DFT results

[r²SCAN] NaBi3O2(PO4)2 [P1]: formation energy from the elements = -2.0 eV per atom
[r²SCAN] Cs2Au3H6 [C2/m]: formation energy from the elements = -0.2 eV per atom
[r²SCAN] Ti2Fe3Sn2 [R3m]: formation energy from the elements = -0.1 eV per atom
[r2SCAN+U+rVV10] Tl3W2Cl9 [P63/mmc]: formation energy from the elements = -1.1 eV per atom
[r2SCAN+U] MgZn6V12O24 [P1]: formation energy from the elements = -2.3 eV per atom
[r2SCAN+rVV10] Hf5NbAu2 [P-4m2]: formation energy from the elements = -0.3 eV per atom
[r²SCAN] MoMn2P12 [C2/c]: formation energy from the elements = -0.4 eV per atom
[r²SCAN] CrFeRh2 [Pmmm]: formation energy from the elements = -0.2 eV per atom
[RPA@r2SCAN] SrVO2 [R-3m] (remark: not the ground state): formation energy from the elements = -2.4 eV per atom
[HSE06] ordered GaP0.4As0.2Sb0.4 [I-4m2] (remark: doubtful: it includes the strain energy of another functional's geometry): formation energy from the elements = -0.3 eV per atom
[HSE06] ordered HfSe0.75S0.25 [C2]: formation energy from the elements = -1.4 eV per atom
[r2SCAN+rVV10, corrected for spin-orbit coupling] platinum manganese [P4/mmm]: formation energy from the elements = -0.7 eV per atom
[r2SCAN+D3(BJ)] ordered CuSn0.5Ge0.5O3 [Pmm2] (remark: not the ground state): formation energy from the elements = -1.2 eV per atom
[SCAN+rVV10] W2Co [I4/mcm] (remark: doubtful: it includes the strain energy of another functional's geometry): formation energy from the elements = 0.1 eV per atom
[PET-OMat-S (machine-learned potential)] ordered Zr0.5Ti0.5N [P-3m1]: formation energy from the elements = -1.7 eV per atom
[r²SCAN] Rh2PdZn9 [P4/mmm]: formation energy from the elements = -0.4 eV per atom